First-principles data

- tetragonal Li2CoGa (I-4m2, No. 119): DFT-r2SCAN formation energy -0.09 eV/atom
- cubic Lu3GaO (Pm-3m, No. 221): DFT-r2SCAN volume 18.9 Å³/atom
- cubic TaCoNiGa (F-43m, No. 216): DFT-r2SCAN nearest neighbours (Co–Ga) 2.57 Å, nearest neighbours (Ta–Ni) 2.57 Å
- KHoBeF6 (P21/m): DFT-r2SCAN strongest infrared line 782 cm-1, strongest infrared line's intensity 588 km/mol, total infrared intensity 2880 km/mol, highest polar longitudinal frequency 934 cm-1